Calculated properties

Mg2In7 (P-31m) was studied in r²SCAN, where its modulus of rigidity equals 6.2 GPa, its modulus of elasticity in tension equals 17.7 GPa, its Poisson ratio equals 0.42, its calculated density equals 6.30 g/cm3, its hydrostatic bulk modulus equals 27.4 GPa and its elastic anisotropy (universal index) equals 12.

Within r²SCAN+U, Cs1 F3 Fe1 (C2/c, no. 15) is found to have a modulus of rigidity of 22 GPa and a modulus of elasticity in tension of 59 GPa.

Within r²SCAN, Au6 Ba2 Ge1 (P-3m1, no. 164) is found to have a modulus of rigidity of 17.1 GPa, a modulus of elasticity in tension of 47.3 GPa, a Poisson ratio of 0.39, a calculated density of 12 g/cm3, a hydrostatic bulk modulus of 68.1 GPa and an elastic anisotropy (universal index) of 0.75.

Within r²SCAN, Ba2 C6 F5 Sr1 (P3m1, no. 156) is found to have a modulus of rigidity of 51 GPa and a modulus of elasticity in tension of 132 GPa.